DFT results

Task: estimate the r2SCAN+rVV10 result for triclinic C12H21NO in P-1.
Answer: enthalpy of formation -0.2 eV/atom

Q: What does DFT (PBEsol) give for tetragonal Sr4Au2N in I4/mmm?
A: The enthalpy of formation is -0.6 eV/atom.

Q: What does r2SCAN+rVV10 give for monoclinic MgCdInCl5 in C2/c?
A: The enthalpy of formation is -1.6 eV/atom.

Task: estimate the r2SCAN meta-GGA result for ScInN2 in R-3m.
Answer: enthalpy of formation -1.1 eV/atom

Task: estimate the SCAN+rVV10 result for hexagonal YSH in P-6m2.
Answer: enthalpy of formation -1.8 eV/atom

Task: estimate the r2SCAN meta-GGA result for hexagonal YMg15 in P-6m2.
Answer: enthalpy of formation 0.0 eV/atom

Q: What does r2SCAN meta-GGA give for monoclinic Ti5Al7 in C2/m?
A: The enthalpy of formation is -0.4 eV/atom.

Q: What does PET-OMAD-S (machine-learned potential) give for rhombohedral Ge5C3 in R3m?
A: The enthalpy of formation is 0.5 eV/atom.

Task: estimate the PET-OMAD-S+D3(BJ) (machine-learned potential) result for Bi2Sb2S3 in R-3m.
Answer: enthalpy of formation -0.3 eV/atom

Q: What does r2SCAN+rVV10 give for sulvanite-type Cu3TaSe4 in P-43m?
A: The enthalpy of formation is -0.6 eV/atom.

Task: estimate the r2SCANh result for Y4NiMn3O12 in P-1.
Answer: enthalpy of formation -3.0 eV/atom

Task: estimate the r2SCAN+rVV10 result for monoclinic Er5C2Br9 in P21/c.
Answer: enthalpy of formation -1.8 eV/atom

Task: estimate the r2SCAN meta-GGA result for triclinic K2PbO2 in P-1.
Answer: enthalpy of formation -1.4 eV/atom

Task: estimate the r2SCAN meta-GGA result for triclinic CuHg2GaSe3S in P1.
Answer: enthalpy of formation -0.4 eV/atom

Task: estimate the r2SCAN meta-GGA result for CaRuCu in Imma.
Answer: enthalpy of formation -0.1 eV/atom

Q: What does r2SCAN+SOC give for tetragonal SrCa2Zn3 in P4/mmm?
A: The enthalpy of formation is -0.2 eV/atom.

Task: estimate the r2SCAN+rVV10 result for a sheet of Li2IrCl6 in R-3 (1 layer).
Answer: enthalpy of formation -1.3 eV/atom

Q: What does PET-MAD-S 1.6 (machine-learned potential) give for tetragonal K2CdSnS4 in I-4?
A: The enthalpy of formation is -1.1 eV/atom.

Q: What does optB88-vdW give for monoclinic CdZnHg2SeTe3 in Cm?
A: The enthalpy of formation is -0.3 eV/atom.

Task: estimate the r2SCAN meta-GGA result for Ba4CaSb3O12 in Im-3m.
Answer: enthalpy of formation -2.5 eV/atom

Task: estimate the r2SCAN meta-GGA result for orthorhombic TiMoSi2 in Pnma.
Answer: enthalpy of formation -0.5 eV/atom

Q: What does r2SCAN+U give for monoclinic HgPuRuO6 in C2/c?
A: The enthalpy of formation is -1.7 eV/atom.

Task: estimate the PET-OMAD-S (machine-learned potential) result for orthorhombic CuSbTe in Pnma.
Answer: enthalpy of formation 0.0 eV/atom

Task: estimate the vdW-DF-cx result for monoclinic Tl4IrS4 in C2/m (remark: doubtful: it includes the strain energy of another functional's geometry).
Answer: enthalpy of formation -0.4 eV/atom